Calculated properties

Calculations on conduction-band electrons in luzonite-type InGa3N4 with r2SCAN+SOC yield an absolute Seebeck coefficient S(T = 600 K) at doping level N = 1e+18 cm⁻³ of -330 μV/K, an absolute Seebeck coefficient S(T = 600 K) at doping level N = 1e+19 cm⁻³ of -151 μV/K and an absolute Seebeck coefficient S(T = 600 K) at doping level N = 1e+20 cm⁻³ of -47 μV/K.
With HSE06+SOC, we obtain for free holes in WTe2 (tungsten telluride) (space group P-6m2) an absolute Seebeck coefficient S(T = 600 K) at doping level N = 1e+18 cm⁻³ of 543 μV/K, an absolute Seebeck coefficient S(T = 600 K) at doping level N = 1e+19 cm⁻³ of 346 μV/K, an absolute Seebeck coefficient S(T = 600 K) at doping level N = 1e+20 cm⁻³ of 158 μV/K and an absolute Seebeck coefficient S(T = 600 K) at doping level N = 1e+21 cm⁻³ of 48 μV/K.
Calculations on free holes in ThTi2O6 (thorium titanate) (space group C2/c) with r2SCAN+SOC yield an absolute Seebeck coefficient S(T = 600 K) at doping level N = 1e+18 cm⁻³ of 811 μV/K, an absolute Seebeck coefficient S(T = 600 K) at doping level N = 1e+19 cm⁻³ of 612 μV/K, an absolute Seebeck coefficient S(T = 600 K) at doping level N = 1e+20 cm⁻³ of 414 μV/K and an absolute Seebeck coefficient S(T = 600 K) at doping level N = 1e+21 cm⁻³ of 217 μV/K.
With r2SCAN+SOC, we obtain for holes in CaZnO2 (space group P3121) (remark: The holes are so heavy that they may hop rather than move in bands, which the calculation assumes) an absolute Seebeck coefficient S(T = 600 K) at doping level N = 1e+18 cm⁻³ of 855 μV/K, an absolute Seebeck coefficient S(T = 600 K) at doping level N = 1e+19 cm⁻³ of 656 μV/K, an absolute Seebeck coefficient S(T = 600 K) at doping level N = 1e+20 cm⁻³ of 458 μV/K and an absolute Seebeck coefficient S(T = 600 K) at doping level N = 1e+21 cm⁻³ of 261 μV/K.
With r2SCAN+SOC, we obtain for conduction-band electrons in NaCl-type tin(II) sulfide (remark: The undoped crystal's own electrons and holes change the coefficient by 10 μV/K or more up to 10¹⁹ per cm³ at 300 K, up to 10²⁰ at 600 K and up to 10²⁰ at 900 K, and the second set's often at heavier doping and lower temperature too. Those values hang on the gap, and on giving electrons and holes the same relaxation time. r2SCAN usually makes a gap too narrow. HSE06 gives these bands a gap of 0.15 eV) an absolute Seebeck coefficient S(T = 600 K) at doping level N = 1e+18 cm⁻³ of -39 μV/K, an absolute Seebeck coefficient S(T = 600 K) at doping level N = 1e+19 cm⁻³ of -96 μV/K, an absolute Seebeck coefficient S(T = 600 K) at doping level N = 1e+20 cm⁻³ of -150 μV/K and an absolute Seebeck coefficient S(T = 600 K) at doping level N = 1e+21 cm⁻³ of -53 μV/K.
With r2SCAN+SOC, we obtain for conduction-band electrons in Ba3WO6 (tribarium tungstate) (space group Fm-3m) an absolute Seebeck coefficient S(T = 600 K) at doping level N = 1e+18 cm⁻³ of -657 μV/K, an absolute Seebeck coefficient S(T = 600 K) at doping level N = 1e+19 cm⁻³ of -459 μV/K, an absolute Seebeck coefficient S(T = 600 K) at doping level N = 1e+20 cm⁻³ of -265 μV/K and an absolute Seebeck coefficient S(T = 600 K) at doping level N = 1e+21 cm⁻³ of -102 μV/K.
Calculations on conduction-band electrons in ZnGa2TeSe3 (space group P1) with HSE06+SOC yield an absolute Seebeck coefficient S(T = 600 K) at doping level N = 1e+18 cm⁻³ of -407 μV/K, an absolute Seebeck coefficient S(T = 600 K) at doping level N = 1e+19 cm⁻³ of -227 μV/K and an absolute Seebeck coefficient S(T = 600 K) at doping level N = 1e+20 cm⁻³ of -102 μV/K.
Calculations on conduction-band electrons in Fe2P-type Pd2Ge with r2SCAN+SOC (remark: The undoped crystal's own electrons and holes change the coefficient by 10 μV/K or more up to 10²¹ per cm³ at 300 K, up to 10²¹ at 600 K and up to 10²¹ at 900 K, and the second set's often at heavier doping and lower temperature too. Those values, of which some even have their sign reversed, hang on the overlap, and on giving electrons and holes the same relaxation time. HSE06 gives these bands no gap) yield an absolute Seebeck coefficient S(T = 600 K) at doping level N = 1e+18 cm⁻³ of 6 μV/K, an absolute Seebeck coefficient S(T = 600 K) at doping level N = 1e+19 cm⁻³ of 6 μV/K, an absolute Seebeck coefficient S(T = 600 K) at doping level N = 1e+20 cm⁻³ of 6 μV/K and an absolute Seebeck coefficient S(T = 600 K) at doping level N = 1e+21 cm⁻³ of 6 μV/K.
With HSE06+SOC, we obtain for conduction-band electrons in ScI3 (scandium triiodide) (space group R-3) an absolute Seebeck coefficient S(T = 600 K) at doping level N = 1e+18 cm⁻³ of -784 μV/K, an absolute Seebeck coefficient S(T = 600 K) at doping level N = 1e+19 cm⁻³ of -585 μV/K, an absolute Seebeck coefficient S(T = 600 K) at doping level N = 1e+20 cm⁻³ of -387 μV/K and an absolute Seebeck coefficient S(T = 600 K) at doping level N = 1e+21 cm⁻³ of -188 μV/K.
With r2SCAN+SOC, we obtain for electrons in Sr2CaAl2As4 (space group C2/m) (remark: The undoped crystal's own electrons and holes change the coefficient by 10 μV/K or more up to 10¹⁸ per cm³ at 600 K and up to 10¹⁹ at 900 K, and the second set's often at heavier doping and lower temperature too. Those values hang on the gap, and on giving electrons and holes the same relaxation time. r2SCAN usually makes a gap too narrow. HSE06 gives these bands a gap of 0.78 eV) an absolute Seebeck coefficient S(T = 600 K) at doping level N = 1e+18 cm⁻³ of -462 μV/K, an absolute Seebeck coefficient S(T = 600 K) at doping level N = 1e+19 cm⁻³ of -305 μV/K, an absolute Seebeck coefficient S(T = 600 K) at doping level N = 1e+20 cm⁻³ of -140 μV/K and an absolute Seebeck coefficient S(T = 600 K) at doping level N = 1e+21 cm⁻³ of -49 μV/K.
With r2SCAN+SOC, we obtain for conduction-band electrons in ZnMoN2 (space group P63mc) (remark: The undoped crystal's own electrons and holes change the coefficient by 10 μV/K or more up to 10¹⁹ per cm³ at 300 K, up to 10²⁰ at 600 K and up to 10²⁰ at 900 K, and the second set's often at heavier doping and lower temperature too. Those values hang on the gap, and on giving electrons and holes the same relaxation time. r2SCAN usually makes a gap too narrow. HSE06 gives these bands a gap of 0.53 eV) an absolute Seebeck coefficient S(T = 600 K) at doping level N = 1e+18 cm⁻³ of -100 μV/K, an absolute Seebeck coefficient S(T = 600 K) at doping level N = 1e+19 cm⁻³ of -130 μV/K, an absolute Seebeck coefficient S(T = 600 K) at doping level N = 1e+20 cm⁻³ of -214 μV/K and an absolute Seebeck coefficient S(T = 600 K) at doping level N = 1e+21 cm⁻³ of -98 μV/K.
Calculations on free holes in ε-tantalum mononitride (space group P-62m) with HSE06+SOC yield an absolute Seebeck coefficient S(T = 600 K) at doping level N = 1e+18 cm⁻³ of -1 μV/K, an absolute Seebeck coefficient S(T = 600 K) at doping level N = 1e+19 cm⁻³ of -1 μV/K, an absolute Seebeck coefficient S(T = 600 K) at doping level N = 1e+20 cm⁻³ of -1 μV/K and an absolute Seebeck coefficient S(T = 600 K) at doping level N = 1e+21 cm⁻³ of 0 μV/K.
Calculations on electrons in InGa3O6 (space group Cm) with r2SCAN+SOC yield an absolute Seebeck coefficient S(T = 600 K) at doping level N = 1e+18 cm⁻³ of -407 μV/K, an absolute Seebeck coefficient S(T = 600 K) at doping level N = 1e+19 cm⁻³ of -217 μV/K and an absolute Seebeck coefficient S(T = 600 K) at doping level N = 1e+20 cm⁻³ of -72 μV/K.
With HSE06 hybrid DFT, we obtain for holes in Ba2SmSbO6 (space group Fm-3m) an absolute Seebeck coefficient S(T = 600 K) at doping level N = 1e+18 cm⁻³ of 821 μV/K, an absolute Seebeck coefficient S(T = 600 K) at doping level N = 1e+19 cm⁻³ of 623 μV/K, an absolute Seebeck coefficient S(T = 600 K) at doping level N = 1e+20 cm⁻³ of 425 μV/K and an absolute Seebeck coefficient S(T = 600 K) at doping level N = 1e+21 cm⁻³ of 228 μV/K.
With r2SCAN+SOC, we obtain for conduction-band electrons in AgAsSeO6 (space group P312) (remark: The undoped crystal's own electrons and holes change the coefficient by 10 μV/K or more up to 10¹⁹ per cm³ at 900 K, and the second set's often at heavier doping and lower temperature too. Those values hang on the gap, and on giving electrons and holes the same relaxation time. r2SCAN usually makes a gap too narrow. HSE06 gives these bands a gap of 1.97 eV) an absolute Seebeck coefficient S(T = 600 K) at doping level N = 1e+18 cm⁻³ of -454 μV/K, an absolute Seebeck coefficient S(T = 600 K) at doping level N = 1e+19 cm⁻³ of -269 μV/K and an absolute Seebeck coefficient S(T = 600 K) at doping level N = 1e+20 cm⁻³ of -104 μV/K.
With r2SCAN+SOC, we obtain for free holes in C6H3KN2O4 (space group Cc) (remark: The holes are so heavy that they may hop rather than move in bands, which the calculation assumes) an absolute Seebeck coefficient S(T = 600 K) at doping level N = 1e+18 cm⁻³ of 788 μV/K, an absolute Seebeck coefficient S(T = 600 K) at doping level N = 1e+19 cm⁻³ of 590 μV/K, an absolute Seebeck coefficient S(T = 600 K) at doping level N = 1e+20 cm⁻³ of 391 μV/K and an absolute Seebeck coefficient S(T = 600 K) at doping level N = 1e+21 cm⁻³ of 190 μV/K.
Calculations on holes in KCd(NO2)3 (space group R3) with HSE06+SOC yield an absolute Seebeck coefficient S(T = 600 K) at doping level N = 1e+18 cm⁻³ of 769 μV/K, an absolute Seebeck coefficient S(T = 600 K) at doping level N = 1e+19 cm⁻³ of 571 μV/K, an absolute Seebeck coefficient S(T = 600 K) at doping level N = 1e+20 cm⁻³ of 372 μV/K and an absolute Seebeck coefficient S(T = 600 K) at doping level N = 1e+21 cm⁻³ of 173 μV/K.
With r2SCAN+SOC, we obtain for holes in K2PdAs2 (space group Cmcm) (remark: The undoped crystal's own electrons and holes change the coefficient by 10 μV/K or more up to 10¹⁸ per cm³ at 600 K and up to 10¹⁹ at 900 K, and the second set's often at heavier doping and lower temperature too. Those values hang on the gap, and on giving electrons and holes the same relaxation time. r2SCAN usually makes a gap too narrow. HSE06 gives these bands a gap of 1.53 eV) an absolute Seebeck coefficient S(T = 600 K) at doping level N = 1e+18 cm⁻³ of 661 μV/K, an absolute Seebeck coefficient S(T = 600 K) at doping level N = 1e+19 cm⁻³ of 492 μV/K, an absolute Seebeck coefficient S(T = 600 K) at doping level N = 1e+20 cm⁻³ of 293 μV/K and an absolute Seebeck coefficient S(T = 600 K) at doping level N = 1e+21 cm⁻³ of 82 μV/K.
With r2SCAN+SOC, we obtain for free holes in ZnVO3F (space group P21/m) an absolute Seebeck coefficient S(T = 600 K) at doping level N = 1e+18 cm⁻³ of 858 μV/K, an absolute Seebeck coefficient S(T = 600 K) at doping level N = 1e+19 cm⁻³ of 660 μV/K, an absolute Seebeck coefficient S(T = 600 K) at doping level N = 1e+20 cm⁻³ of 462 μV/K and an absolute Seebeck coefficient S(T = 600 K) at doping level N = 1e+21 cm⁻³ of 264 μV/K.
Calculations on conduction-band electrons in wolframite-type indium orthovanadate with HSE06+SOC yield an absolute Seebeck coefficient S(T = 600 K) at doping level N = 1e+18 cm⁻³ of -733 μV/K, an absolute Seebeck coefficient S(T = 600 K) at doping level N = 1e+19 cm⁻³ of -535 μV/K, an absolute Seebeck coefficient S(T = 600 K) at doping level N = 1e+20 cm⁻³ of -338 μV/K and an absolute Seebeck coefficient S(T = 600 K) at doping level N = 1e+21 cm⁻³ of -152 μV/K.
With r2SCAN+SOC, we obtain for free holes in Cs3VO(CO3)(O2)2 (space group Cm) (remark: The holes are so heavy that they may hop rather than move in bands, which the calculation assumes) an absolute Seebeck coefficient S(T = 600 K) at doping level N = 1e+18 cm⁻³ of 785 μV/K, an absolute Seebeck coefficient S(T = 600 K) at doping level N = 1e+19 cm⁻³ of 587 μV/K, an absolute Seebeck coefficient S(T = 600 K) at doping level N = 1e+20 cm⁻³ of 388 μV/K and an absolute Seebeck coefficient S(T = 600 K) at doping level N = 1e+21 cm⁻³ of 180 μV/K.
With r2SCAN+SOC, we obtain for free holes in α-calcium digermanide (remark: The undoped crystal's own electrons and holes change the coefficient by 10 μV/K or more up to 10²⁰ per cm³ at 300 K, up to 10²⁰ at 600 K and up to 10²⁰ at 900 K, and the second set's often at heavier doping and lower temperature too. Those values, of which some even have their sign reversed, hang on the overlap, and on giving electrons and holes the same relaxation time. r2SCAN can close a real gap. HSE06 gives these bands no gap) an absolute Seebeck coefficient S(T = 600 K) at doping level N = 1e+18 cm⁻³ of -67 μV/K, an absolute Seebeck coefficient S(T = 600 K) at doping level N = 1e+19 cm⁻³ of -66 μV/K and an absolute Seebeck coefficient S(T = 600 K) at doping level N = 1e+20 cm⁻³ of -56 μV/K.
With r2SCAN+SOC, we obtain for free holes in C2H18N8O8P2 (space group P-1) an absolute Seebeck coefficient S(T = 600 K) at doping level N = 1e+18 cm⁻³ of 724 μV/K, an absolute Seebeck coefficient S(T = 600 K) at doping level N = 1e+19 cm⁻³ of 526 μV/K, an absolute Seebeck coefficient S(T = 600 K) at doping level N = 1e+20 cm⁻³ of 327 μV/K and an absolute Seebeck coefficient S(T = 600 K) at doping level N = 1e+21 cm⁻³ of 130 μV/K.
With r2SCAN+SOC, we obtain for free holes in LaAgPb (space group P63mc) (remark: The undoped crystal's own electrons and holes change the coefficient by 10 μV/K or more up to 10²⁰ per cm³ at 300 K, up to 10²⁰ at 600 K and up to 10²⁰ at 900 K, and the second set's often at heavier doping and lower temperature too. Those values, of which some even have their sign reversed, hang on the overlap, and on giving electrons and holes the same relaxation time. r2SCAN can close a real gap) an absolute Seebeck coefficient S(T = 600 K) at doping level N = 1e+18 cm⁻³ of -43 μV/K, an absolute Seebeck coefficient S(T = 600 K) at doping level N = 1e+19 cm⁻³ of -41 μV/K, an absolute Seebeck coefficient S(T = 600 K) at doping level N = 1e+20 cm⁻³ of -17 μV/K and an absolute Seebeck coefficient S(T = 600 K) at doping level N = 1e+21 cm⁻³ of 52 μV/K.